Simulation summary

- Cu₂ZrSc (P4/mmm, no. 123): r2SCAN reflectance dip wavelength 440 nm, R_min at the reflectivity dip 34 %
- Sr4NTe2 (I4/mmm): r2SCAN+rVV10 reflectance dip wavelength 670 nm, R_min at the reflectivity dip 7 %
- SnCuFeTi (F4̄3m, no. 216): r2SCAN reflectance dip wavelength 610 nm, R_min at the reflectivity dip 44 %